When YFeSi₃ (space group I4mm, tetragonal) is calculated with r²SCAN, the orbital-resolved DOS at E_F for Y 4d (eV⁻¹ per Y atom) is 0.24, the orbital-resolved DOS at E_F for Fe 3d (eV⁻¹ per Fe atom) is 0.83 and the orbital-resolved DOS at E_F for Si 3p (eV⁻¹ per Si atom) is 0.17.

We ran BEEF-vdW on hP12-WB2 (space group P63/mmc) and found that its formation energy per atom is -0.33 eV atom⁻¹.

When AgNiSbS3 (space group P212121) is calculated with r²SCAN, the hole effective mass along the c axis is 1.1 m₀, the m_h* along a is 2.0 m₀ and the m_h* along b is 2.1 m₀.

We ran PBEsol on Mn₂Ru₅RhGa₄ (space group Cm, monoclinic) ((010) in-plane biaxial strain of +2%) (remark: not the ground state) and found that its D(E) averaged from about 0.4 eV below to about 0.4 eV above E_F is 0.639 states/eV per atom, its spin polarisation near the Fermi level is 26.03 %, its largest on-site spin moment is 2.821 Bohr magnetons, its energy relative to the unstrained structure is 11.46 meV per atom and its average in-plane normal stress (+ tensile, − compressive) is 6.880 GPa.

When SrMgGa₄ (space group P6/mmm, hexagonal) is calculated with PET-OMAD-S (machine-learned potential) (remark: without LO-TO splitting), the ω_max(Γ) is 203 cm⁻¹.

When TaNi₂Te₂S (space group P2₁/m, monoclinic) is calculated with r2SCAN+rVV10, the Im ε_inter at ħω = 0.5 eV is 30, the Im ε_inter at ħω = 0.75 eV is 16, the Im ε_inter at ħω = 1 eV is 7.7, the Im ε_inter at ħω = 1.25 eV is 7.8, the Im ε_inter at ħω = 1.5 eV is 11 and the Im ε_inter at ħω = 2 eV is 13.

We ran r2SCAN+rVV10 on Ga₄As₃Se (space group I4̄2m, tetragonal) and found that its density is 5.13 g/cm^3, its decomposition energy (negative if stable) is 157 meV per atom, its crystal binding energy relative to isolated atoms is 3.34 eV atom⁻¹ and its density of states at the Fermi level is 0.33 per eV per atom.

When Ag₂In₈Ga (space group C2/m, monoclinic) is calculated with r²SCAN, the formation energy per atom is 0.02 eV atom⁻¹.

When Cu₂ZnGeSe₄ (space group I4̄, tetragonal) (temperature: 300) is calculated with r²SCAN, the c-axis lattice thermal conductivity at room temperature from the Boltzmann transport equation with r2SCAN is 6.44 W m-1 K-1. In the lab, Cu2ZnGeSe4 (phase not stated) shows a thermal conductivity of 3.21 W/(m K) (300 K).

When S vacancy in kermesite (Sb2OS2) (space group P-1) (site 2i at 0.49 0.31 0.2, in the growth that favours it most) is calculated with r2SCAN+rVV10 with HSE06 band edges (remark: further charges may be stable), the defect formation energy of the +2 charge state for E_F at the valence band edge is -0.90 eV and the defect formation energy of the 0 charge state for E_F at the valence band edge is 1.31 eV.

When LiInSeS (space group F-43m) is calculated with DD-r2SCANH with spin-orbit coupling, the computed bandgap energy is 2.24 eV.

When C₁₂H₅Cl₂N₅O₇ (space group P1̄, triclinic) is calculated with r2SCAN+rVV10, the mean Bader basin volume V_Bader of C is 9.4 Å³, the mean Bader basin volume V_Bader of H is 5.1 Å³, the mean Bader basin volume V_Bader of O is 15.5 Å³, the mean Bader basin volume V_Bader of N is 8.0 Å³ and the mean Bader basin volume V_Bader of Cl is 27.9 Å³.

We ran r2SCAN+U on InW₂O₂F₆ (space group Cm, monoclinic) and found that its mean Bader basin volume V_Bader of In is 27.7 Å³, its mean Bader basin volume V_Bader of W is 11.0 Å³, its mean Bader basin volume V_Bader of O is 14.1 Å³ and its mean Bader basin volume V_Bader of F is 14.7 Å³.

We ran r²SCAN on HoMoO₄Cl (space group C2/m, monoclinic) and found that its m*_DOS (electrons) is 1.5 m₀, its effective density of states for electrons at room temperature is 4.7e+19 cm^-3, its splitting between the lowest and second-lowest conduction bands is 0.35 eV, its m_h is 1.7 m₀, its m_dh* is 9.5 m₀ and its valence-band effective DOS at room temperature is 7.3e+20 cm^-3.

When a neutral cobalt-on-silver antisite defect in CoAgCu₆ (space group P4/mmm, tetragonal) (supercell size: 32 atoms) is calculated with PBEsol, the D(E) averaged from about 0.4 eV below to about 0.4 eV above E_F is 0.830 states/eV per atom, the spin polarisation near the Fermi level is -60.74 %, the net spin magnetisation per cell is 5.959 Bohr magnetons and the largest on-site spin moment is 1.345 Bohr magnetons.

When Y₂Pt₂In(110) (space group P4/mbm, tetragonal) (top layer a half-occupied layer of In, then Y) is calculated with r²SCAN, the azimuthally averaged tensile surface stress is 1.0 N/m.